compound & space group & method & result \\
\hline
BeLi$_{4}$O$_{3}$ & Cc, #9 & r2SCAN & computed electronic band gap 5.3 eV \\
Y$_{6}$GeTe$_{3}$S$_{2}$ & C2/m, #12 & r2SCAN+rVV10 & maximum ρλ over the transport axes 45.6 ×10⁻¹⁶ Ω m² \\
GaCdAsS & R3m, #160 & HSE06 with spin–orbit coupling & ratio of electrical conductivity to relaxation time at 900 K without doping 0.0011 ×10¹⁸ per Ω m s \\
CoCaP$_{2}$O$_{7}$ & P-1, #2 & r2SCAN+U & formation energy from the elements -2.6 eV atom⁻¹ \\
MnZr$_{2}$Ge$_{2}$ & C2/m, #12 & r2SCAN & shear modulus 80.4 GPa; modulus of elasticity in tension 198 GPa; Poisson's ratio ν 0.23; mass per unit volume 7.14 g/cm3; bulk modulus of elasticity 124 GPa; universal elastic anisotropy (A$_{U}$) 0.20 \\
Pu$_{3}$CaTl$_{4}$O$_{12}$ & Im-3m, #229 & r2SCAN & formation energy relative to the convex hull 69 meV atom⁻¹; cohesive energy 4.93 eV atom⁻¹; mass per unit volume 9.31 g/cm3; E$_{form}$ (SOC) -2.255 eV atom⁻¹ \\
Ba2Ge2Si & C2/m & r2SCAN & mean Ba Bader volume 29.6 Å³; mean Ge Bader volume 32.4 Å³; mean Si Bader volume 25.9 Å³ \\
BaRh$_{2}$Se$_{4}$O$_{12}$ & P2/c, #13 & r2SCAN & formation energy relative to the convex hull 0.0 meV atom⁻¹; cohesive energy 4.19 eV atom⁻¹; mass per unit volume 5.12 g/cm3 \\